First-principles data

Si(CN2)2 in Pn-3m by AFQMC on cohesion (with the RPA's size correction) => cohesive energy by AFQMC 5.70 eV per atom, share of the cohesive energy that comes from correlation 39 %
CsInO₂ in #122 by AFQMC on cohesion (with the RPA's size correction) => cohesive energy by AFQMC 3.92 eV per atom, share of the cohesive energy that comes from correlation 47 %